Computed values

| crystal | symmetry | system | theory | result | experiment |
|---|---|---|---|---|---|
| zircon LuVO4 | - | - | HLE16 | calculated lowest direct band-gap energy E_dir 2.852 eV | band gap = 3.8 eV (single crystal) |
| FePd5 | Cmmm | - | r²SCAN, with independent particles | imaginary refractive index k of the film at 193 nm 1.63; n (film, λ = 193 nm) 0.93 | - |
| YbCuPb | P6_3/mmc | - | r2SCAN meta-GGA | per-atom electron population of the occupied Yb(5d) states 1.9; DOS-weighted average of E − E_F over occupied Yb 5d states -3.40 eV; per-atom electron population of the occupied Yb(4f) states 13.7; DOS-weighted average of E − E_F over occupied Yb 4f states -0.31 eV; per-atom electron population of the occupied Cu(3d) states 9.7; DOS-weighted average of E − E_F over occupied Cu 3d states -2.99 eV | - |
| BaAuScSe3 | P2_1/m | conduction-band electrons | HSE06 + SOC | Seebeck coefficient at 900 K and a carrier concentration of 1e+18 cm⁻³ -466 μV K⁻¹; Seebeck coefficient at 900 K and a carrier concentration of 1e+19 cm⁻³ -384 μV K⁻¹; Seebeck coefficient at 900 K and a carrier concentration of 1e+20 cm⁻³ -190 μV K⁻¹; Seebeck coefficient at 900 K and a carrier concentration of 1e+21 cm⁻³ -52 μV K⁻¹ | - |
| MgHfBi | I4/mmm | Mo dopant on a Hf site, on 1 of 10 sublattice sites | PET-OMat-S (machine-learned potential) | substitution energy E_sub 0.99 eV | - |
| La2Au6Si3 | P-62m | - | PBEsol + SOC | electrical resistivity at 300 K 62.0 uOhm cm | - |
| Pd8SiTe2 | C2/m | - | r2SCAN meta-GGA | average atomic basin volume of palladium from Bader analysis 16.5 Å3; average atomic basin volume of silicon from Bader analysis 10.8 Å3; average atomic basin volume of tellurium from Bader analysis 19.3 Å3 | - |
| double perovskite Ba2InTaO6 | - | conduction-band electrons | HSE06 + SOC | Seebeck coefficient at 900 K and a carrier concentration of 1e+18 cm⁻³ -873 μV K⁻¹; Seebeck coefficient at 900 K and a carrier concentration of 1e+19 cm⁻³ -675 μV K⁻¹; Seebeck coefficient at 900 K and a carrier concentration of 1e+20 cm⁻³ -477 μV K⁻¹; Seebeck coefficient at 900 K and a carrier concentration of 1e+21 cm⁻³ -279 μV K⁻¹ | - |